{"compound": "rhombohedral Fe3 Ir1 Nb2", "space_group": "R-3m, #166", "method": "DFT-r2SCAN", "abs(m_spin) on Fe (SOC) [μ_B]": 2.71}
{"compound": "YNi2Al", "space_group": "P63/mmc", "method": "DFT-r2SCAN", "G-modulus [GPa]": 46.7, "elastic modulus [GPa]": 121, "lateral contraction ratio ν": 0.29, "ρ [g cm⁻³]": 5.86, "inverse volume compressibility [GPa]": 94.6, "AU": 0.34}
{"compound": "BeS (110) (F-43m) grown on ZnGa2O4 (110) (Fd-3m)", "method": "r2SCAN+rVV10", "ideal work of separation [J m⁻²]": 1.44, "shortest distance across the interface [Å]": 1.53, "interfacial dipole shift [eV]": 0.179}
{"compound": "orthorhombic Ga1 Y1 Zn1", "space_group": "Immm, #71", "method": "DFT-r2SCAN", "imaginary dielectric function ε2 (interband only) at 3 eV": 12, "imaginary dielectric function ε2 (interband only) at 5 eV": 9.7}
{"compound": "Pd2ZnIn", "space_group": "P4/mmm", "system": "Hg substituting for In, 1 in 8", "method": "DFT-HSE06", "density of states within about 0.4 eV of the Fermi energy [states/eV per atom]": 0.310}
{"compound": "rhombohedral Cr1 Fe5 O24 P6", "space_group": "R3, #146", "method": "r2SCAN+U", "mean net atomic charge of Fe from Bader analysis [e]": 2.04, "mean net atomic charge of Cr from Bader analysis [e]": 2.01, "mean net atomic charge of P from Bader analysis [e]": 3.90, "mean net atomic charge of O from Bader analysis [e]": -1.48}
{"compound": "Fr2PdCl6", "space_group": "Fm-3m", "method": "r2SCAN+rVV10 shifted to the HSE06 gap", "589 nm absorption coefficient due to k-conserving transitions [per μm]": 0.00, "theoretical maximum power conversion efficiency of a 0.5 μm thick solar cell from direct absorption [%]": 5.0}
{"compound": "rock-salt CsF", "space_group": "Fm-3m", "method": "DFT-r2SCAN", "r2SCAN gap without SOC [eV]": 6.14, "experimental value": "band gap = 10.0 eV"}
{"compound": "tetragonal Co9 Fe1 Nb2", "space_group": "P4/mmm, #123", "method": "DFT-r2SCAN", "Nb 4d electron count per atom (filled states)": 4.4, "occupied Nb 4d band centre relative to EF [eV]": -3.35, "Fe 3d electron count per atom (filled states)": 6.7, "occupied Fe 3d band centre relative to EF [eV]": -3.04, "Co 3d electron count per atom (filled states)": 7.8, "occupied Co 3d band centre relative to EF [eV]": -2.35}
{"compound": "ZnCdTe2", "space_group": "P-4m2", "system": "2 + 2 superlattice", "method": "DFT-r2SCAN", "volume per atom [Å³/atom]": 31.8}
{"compound": "trigonal As1 Ba1 Mn1 O6", "space_group": "P312, #149", "method": "r2SCAN+U", "optical reflectivity R at 450 nm [%]": 14, "optical reflectivity R at 550 nm [%]": 12, "optical reflectivity R at 633 nm [%]": 8, "optical reflectivity R at 650 nm [%]": 7}
{"compound": "rhombohedral As1 Ga1 Ni5 Zn3", "space_group": "R3m, #160", "method": "r2SCAN+rVV10", "ρ [g cm⁻³]": 8.99, "decomposition energy (negative if stable) [meV atom⁻¹]": 65, "cohesive energy per atom [eV/atom]": 3.80, "Fermi-level density of states [per eV per atom]": 0.52}